Computed values

Ga2NP (space group P3m1) by GGA-PBEsol → volume of the conventional unit cell 62.07 Å³, number of formula units Z 1
Hg$_4$Se$_3$S (space group No. 215) by Stillinger-Weber (force field) → volume of the conventional unit cell 218.8 Å³, number of formula units Z 1, volume per atom 27.35 Å³
FeSc$_3$C$_4$ (space group No. 71) by r²SCAN → volume of the conventional unit cell 179.4 Å³, number of formula units Z 2
Rh$_8$Nb (space group No. 139) by r²SCAN → volume of the conventional unit cell 253.8 Å³, number of formula units Z 2, volume per atom 14.10 Å³
Al$_6$OsFe$_8$Si$_9$ (space group No. 2) by r²SCAN → volume of the conventional unit cell (48 atoms) 589.0 Å³, volume per atom 12.27 Å³
ZnTe (space group No. 160) by PET-OMat-S (machine-learned potential) → volume of the conventional unit cell (hexagonal axes) 177.2 Å³, number of atoms in the cell 6, volume per atom 29.54 Å³
Hf2TiNi3PdAs4 (space group Pm) by r²SCAN → volume of the conventional unit cell 174.6 Å³, number of formula units Z 1
Sn$_2$Sb$_2$Te$_3$Se$_2$ (space group No. 8) by LDA → volume of the conventional unit cell 540.4 Å³, number of formula units Z 2